When orthorhombic TiCuCsSe3 (Cmc2_1) (gap: own, wavelength: 589, thickness: 500) is calculated with r2SCAN+rVV10, the double refraction for 589 nm light is 0.214. When alpha-stannous oxide (P4/nmm) is calculated with an independent-particle absorption spectrum (r2SCAN, shifted to HSE06's gap), the double refraction for 589 nm light is 0.284, the real part of the complex refractive index at 589 nm is 2.85 and the theoretical absorption onset offset E_onset − Eg is 2.11 eV. In experiments on SnO (P4/nmm), the refractive index is 2.78 (at 589 nm). We ran an independent-particle absorption spectrum (r2SCAN, shifted to HSE06's gap) on cubic Rb3TeF (Pm-3m) and found that its double refraction for 589 nm light is 0.000, its real part of the complex refractive index at 589 nm is 2.00 and its theoretical absorption onset offset E_onset − Eg is 0.02 eV. We ran an independent-particle absorption spectrum (r2SCAN+rVV10, shifted to HSE06's gap) on rhombohedral ordered In0.5Ga0.5S (R3m) and found that its double refraction for 589 nm light is 0.229, its real part of the complex refractive index at 589 nm is 2.74 and its theoretical absorption onset offset E_onset − Eg is 0.13 eV. We ran an independent-particle absorption spectrum (r2SCAN+rVV10, shifted to HSE06's gap) on hexagonal ordered In0.5Ga0.5Se (P6_3mc) and found that its double refraction for 589 nm light is 0.050, its real part of the complex refractive index at 589 nm is 2.99 and its theoretical absorption onset offset E_onset − Eg is 0.17 eV. We ran an independent-particle absorption spectrum (r2SCAN, shifted to HSE06's gap) on orthorhombic NbSbO4 (Pnna) and found that its double refraction for 589 nm light is 0.065, its real part of the complex refractive index at 589 nm is 2.39 and its theoretical absorption onset offset E_onset − Eg is 0.25 eV. Experiment gives NbSbO4 (stibiocolumbite, Pna21) a refractive index of 2.4588 (single crystal, at 589 nm, greatest principal value). We ran an independent-particle absorption spectrum (r2SCAN, shifted to HSE06's gap) on orthorhombic SbOBr (antimonyl bromide) (Pcca) and found that its double refraction for 589 nm light is 0.107, its real part of the complex refractive index at 589 nm is 2.34 and its theoretical absorption onset offset E_onset − Eg is 0.55 eV. When orthorhombic Zn2SbBF4 (P2_12_12_1) is calculated with an independent-particle absorption spectrum (r2SCAN+rVV10, shifted to HSE06's gap), the double refraction for 589 nm light is 0.238, the real part of the complex refractive index at 589 nm is 2.16 and the theoretical absorption onset offset E_onset − Eg is 0.22 eV. We ran an independent-particle absorption spectrum (r2SCAN, shifted to HSE06's gap) on B3AsSe6 (P31m) and found that its double refraction for 589 nm light is 0.580, its real part of the complex refractive index at 589 nm is 3.06 and its theoretical absorption onset offset E_onset − Eg is 0.43 eV. When orthorhombic K2Te2Se (Immm) is calculated with an independent-particle absorption spectrum (r2SCAN+rVV10, shifted to HSE06's gap), the double refraction for 589 nm light is 1.897, the real part of the complex refractive index at 589 nm is 4.42 and the theoretical absorption onset offset E_onset − Eg is 0.50 eV. When tetragonal ScSBr (P4_2/mmc) is calculated with an independent-particle absorption spectrum (r2SCAN, shifted to HSE06's gap), the double refraction for 589 nm light is 0.187, the real part of the complex refractive index at 589 nm is 2.44 and the theoretical absorption onset offset E_onset − Eg is 0.82 eV. When hexagonal K2S2 (dipotassium disulfide) (P-62m) is calculated with an independent-particle absorption spectrum (r2SCAN+rVV10, shifted to HSE06's gap), the double refraction for 589 nm light is 0.290, the real part of the complex refractive index at 589 nm is 1.84 and the theoretical absorption onset offset E_onset − Eg is 1.55 eV. We ran an independent-particle absorption spectrum (r2SCAN, shifted to HSE06's gap) on tetragonal MoMgBa2N4 (I-4) and found that its double refraction for 589 nm light is 0.185, its real part of the complex refractive index at 589 nm is 2.58 and its theoretical absorption onset offset E_onset − Eg is 0.12 eV. When tetragonal Ga2ScCl4F (P4/mmm) is calculated with an independent-particle absorption spectrum (r2SCAN+rVV10, shifted to HSE06's gap), the double refraction for 589 nm light is 0.036, the real part of the complex refractive index at 589 nm is 2.10 and the theoretical absorption onset offset E_onset − Eg is 0.12 eV. When triclinic Hg3As2O2F8 (P-1) is calculated with an independent-particle absorption spectrum (r2SCAN+rVV10, shifted to HSE06's gap), the double refraction for 589 nm light is 1.404, the real part of the complex refractive index at 589 nm is 0.72 and the theoretical absorption onset offset E_onset − Eg is 0.01 eV. We ran an independent-particle absorption spectrum (r2SCAN, shifted to HSE06's gap) on monoclinic BaTeS3 (P2_1/m) and found that its double refraction for 589 nm light is 0.481, its real part of the complex refractive index at 589 nm is 2.54 and its theoretical absorption onset offset E_onset − Eg is 0.37 eV. When cubic In2ScLiCl6 (Fm-3m) is calculated with an independent-particle absorption spectrum (r2SCAN+rVV10, shifted to HSE06's gap), the double refraction for 589 nm light is 0.000, the real part of the complex refractive index at 589 nm is 2.09 and the theoretical absorption onset offset E_onset − Eg is 0.32 eV. We ran an independent-particle absorption spectrum (r2SCAN, shifted to HSE06's gap) on orthorhombic TaHf2O2N3 (Cmcm) and found that its double refraction for 589 nm light is 0.448, its real part of the complex refractive index at 589 nm is 2.54 and its theoretical absorption onset offset E_onset − Eg is 0.03 eV. We ran an independent-particle absorption spectrum (r2SCAN+rVV10, shifted to HSE06's gap) on elpasolite cesium sodium scandium chloride and found that its double refraction for 589 nm light is 0.000, its real part of the complex refractive index at 589 nm is 1.74 and its theoretical absorption onset offset E_onset − Eg is 0.12 eV. When orthorhombic Ti5MgAs2O16 (Cmmm) is calculated with an independent-particle absorption spectrum (r2SCAN, shifted to HSE06's gap), the double refraction for 589 nm light is 0.220, the real part of the complex refractive index at 589 nm is 2.35 and the theoretical absorption onset offset E_onset − Eg is 0.57 eV. When monoclinic Ca4SbBr5 (C2/m) is calculated with an independent-particle absorption spectrum (r2SCAN+rVV10, shifted to HSE06's gap), the double refraction for 589 nm light is 0.403, the real part of the complex refractive index at 589 nm is 2.26 and the theoretical absorption onset offset E_onset − Eg is 0.05 eV. We ran an independent-particle absorption spectrum (r2SCAN, shifted to HSE06's gap) on NASICON-type NaTi2As3O12 and found that its double refraction for 589 nm light is 0.002, its real part of the complex refractive index at 589 nm is 1.88 and its theoretical absorption onset offset E_onset − Eg is 0.38 eV.